tetragonal BaSrCa₂Sb₂O (I4mm) was studied in PBEsol, where its unit cell volume (Z = 2) equals 395.2 Å³.

wurtzite aluminum nitride (P6₃mc) was studied in r²SCAN, where its unit-cell volume equals 41.64 Å³, its number of atoms in the cell equals 4 and its volume per atom equals 10.41 Å³.